formula, symmetry, functional, result
La₂MgAg, "P4/mmm, #123", r2SCAN meta-GGA, elastic constant (C11) 64.1 GPa; elastic constant (C12) 38.0 GPa; elastic constant (C13) 33.3 GPa; elastic constant (C33) 53.7 GPa; elastic constant (C44) 25.7 GPa; elastic constant (C66) 34.4 GPa
Ag2RuO4, Pnma, HSE06 hybrid DFT, calculated band gap 1.75 eV
rubidium hypophosphite, "Pnma, #62", HSE06 hybrid DFT, calculated least direct gap 6.90 eV; calculated band gap with spin-orbit coupling 6.84 eV
Rb₂WO₂F₄, "C2/m, #12", r2SCAN shifted to the HSE06 gap, onset of direct absorption at 1 per μm 4.28 eV; calculated onset above band gap 0.09 eV; onset of direct absorption at 10 per μm 6.23 eV; direct absorption at 589 nm 0.00 per μm; efficiency of an ideal solar cell 0.5 μm thick by direct absorption 0.0 %